Computed values

Compound & Symmetry & Case & Theory & Electronic specific-heat coefficient γ [mJ/(mol K²)] \\
\hline
ZnTiLa$_{2}$Sb$_{2}$O$_{2}$ & P$\bar{4}$m2, tetragonal & - & PBEsol+DMFT & 15.544 \\
Ru$_{2}$B$_{3}$ & P6$_{3}$/mmc, hexagonal & +2% biaxial strain in the (11-20) plane & PBEsol+DMFT & 2.820 \\
B2 AuTi & Pm$\bar{3}$m, cubic & at 5 GPa & PBEsol+DMFT & 12.934 \\
PbFeBe$_{4}$ & F$\bar{4}$3m, cubic & - & PBEsol+DMFT & 2.376 \\
Nb$_{2}$CSe$_{2}$ & P$\bar{3}$m1, trigonal & isolated sheet, 2 layers & PBEsol+DMFT & 2.575 \\
Ir$_{5}$Fe & Cm, monoclinic & - & PBEsol+DMFT & 41.784 \\
Zn$_{4}$FeHf$_{5}$ & P4/mmm, tetragonal & - & PBEsol+DMFT & 22.39 \\
SrTiPt2Ga & I-4m2 & - & PBEsol+DMFT & 15.545 \\
AlMn$_{2}$B$_{2}$ MAB phase & - & - & PBEsol+DMFT & 17.295 \\
Al$_{12}$Cr & Im$\bar{3}$, cubic & - & PBEsol+DMFT & 9.78 \\
δ-Ni2Al3 & P-3m1 & - & PBEsol+DMFT & 3.510 \\
La2Co8AlGa & Immm & - & PBEsol+DMFT & 221.5 \\
Sn$_{3}$Ni$_{2}$Cu$_{4}$Sb$_{3}$ & R32, rhombohedral & - & PBEsol+DMFT & 12.74 \\
NiMg$_{5}$ & P4/mmm, tetragonal & - & PBEsol+DMFT & 6.972 \\
Ni$_{2}$AuLa$_{2}$ & Immm, orthorhombic & - & PBEsol+DMFT & 10.220 \\
CoNb$_{2}$Si$_{3}$ & Cmmm, orthorhombic & - & PBEsol+DMFT & 10.776 \\
ZnNb$_{2}$Cl$_{6}$ & C2/m, monoclinic & on the lattice of Nb2CdCl6 & PBEsol+DMFT & 11.673 \\
Co$_{5}$IrSc$_{6}$ & Cmmm, orthorhombic & (010) surface plane, 6.6 Å film & PBEsol+DMFT & 56.05 \\
CuTi$_{3}$N$_{2}$ & P6$_{3}$/mmc, hexagonal & - & PBEsol+DMFT & 12.954 \\
NbCo4Ge5 & P4/mmm & - & PBEsol+DMFT & 33.16 \\
HfZrTiVTe8 & Cm & - & PBEsol+DMFT & 65.87 \\
Ni$_{4}$Rh$_{5}$ & I4/mmm, tetragonal & (101) surface plane, 6.6 Å film & PBEsol+DMFT & 84.492 \\
Fe$_{2}$WCSn & P4/mmm, tetragonal & +2% biaxial strain in the (001) plane, other dimensions held & PBEsol+DMFT & 130.15 \\
NiAlTe$_{2}$Br$_{2}$ & P$\bar{1}$, triclinic & - & PBEsol+DMFT & 6.984 \\